At the r2SCAN level, the Hf₂AlN MAX phase(0001) surface (remark: on the Hf side of (0001), nearest to Hf) shows a r2SCAN H₂O* dissociation barrier of 0.17 eV and an E_TS(H₂O dissociation, r²SCAN) of -0.62 eV.